Calculated properties

CaAuSb in P63/mmc by G₀W₀@HSE06 with spin-orbit coupling → inversion energy by G0W0 (negative if inverted) -0.96 eV, margin of the class by G0W0 0.96 eV, lasting inversion energy by G0W0 -0.96 eV